Computed values

[DFT-r2SCAN] rock-salt silver monofluoride (space group Fm-3m): unit cell volume = 119.2 Å³, number of formula units Z = 4